Calculated properties

r²SCAN+rVV10 gives La2YCBi (P4/mmm) a unit cell volume of 133.7 Å³, a number of formula units Z of 1 and a volume per atom of 26.74 Å³.

r2SCAN meta-GGA gives Pb(OH)3 (P1) a unit cell volume of 145.0 Å³, a number of formula units Z of 2 and a volume per atom of 10.36 Å³.

PET-OMat-S (machine-learned potential) gives ordered Sc0.75In0.25N (P-43m) a unit cell volume (8 atoms) of 120.0 Å³.

r²SCAN+rVV10 gives C15H11CrNO3 (P-1) a unit cell volume of 621.2 Å³ and a number of atoms in the cell of 62.

r²SCAN+rVV10 gives K2LiAlAs2 (Ibam) a unit cell volume of 586.3 Å³, a number of atoms in the cell of 24 and a volume per atom of 24.43 Å³.

r2SCAN meta-GGA predicts that TiSnO4 (Pnc2) has a unit cell volume of 133.8 Å³ and a number of formula units Z of 2.

DFT (PBEsol) predicts that YMn2Si2 (I4/mmm) has a unit cell volume (Z = 2) of 151.2 Å³.

MACE-MPA-0 (machine-learned potential) predicts that idealized high-cristobalite GaPO4 has a unit cell volume of 461.1 Å³, a number of atoms in the cell of 24 and a volume per atom of 19.21 Å³.

r²SCAN0 predicts that gray As (R-3m) (remark: it relaxed far from the starting structure) has a unit cell volume (hexagonal axes) of 171.0 Å³, a number of atoms in the cell of 6 and a volume per atom of 28.50 Å³.

r2SCAN meta-GGA gives KIrSe2 (P-3m1) a unit cell volume (Z = 1) of 92.71 Å³ and a volume per atom of 23.18 Å³.

PBEsol+D4 gives Ga2SSe2 (Imm2) a unit cell volume of 225.4 Å³, a number of formula units Z of 2 and a volume per atom of 22.54 Å³.

WC gives Ag2AuIn (F-43m) a unit cell volume (16 atoms) of 290.2 Å³.

r2SCAN meta-GGA gives Cd4Se3S (P-43m) a unit cell volume of 224.6 Å³ and a number of formula units Z of 1.

DFT (PBEsol) gives Y2PtAg (Amm2) a unit cell volume (Z = 2) of 179.7 Å³ and a volume per atom of 22.46 Å³.

r2SCAN meta-GGA predicts that NiAl2 (Immm) has a unit cell volume of 85.57 Å³ and a number of atoms in the cell of 6.

SevenNet-l3i5+D3(BJ) (machine-learned potential) predicts that Y6TaNbO14 (C2/m) has a unit cell volume of 587.0 Å³ and a number of formula units Z of 2.

MACE-MPA-0 (machine-learned potential) gives BaNdV2O5 (P4/mmm) a unit cell volume of 127.1 Å³ and a number of atoms in the cell of 9.

DFT (PBEsol) gives Ti2In (Cmcm) a unit cell volume (Z = 4) of 214.9 Å³.

r²SCAN+rVV10 predicts that K2PbCl6 (Fm-3m) has a unit cell volume (36 atoms) of 1005 Å³.

DFT (PBE) predicts that antifluorite Na2Te has a unit cell volume of 391.9 Å³ and a number of formula units Z of 4.

HSE06 hybrid DFT predicts that LiPtSn (F-43m) has a unit cell volume of 233.2 Å³ and a number of formula units Z of 4.

r²SCAN+SOC predicts that KTlH2I4 (I422) has a unit cell volume of 547.0 Å³ and a number of formula units Z of 2.

r2SCAN meta-GGA predicts that MoRu6Al5 (Immm) has a unit cell volume of 324.5 Å³ and a number of atoms in the cell of 24.

r²SCAN+rVV10 predicts that ordered CsTaTe1.5S1.5 (Cm) has a unit cell volume (20 atoms) of 761.6 Å³.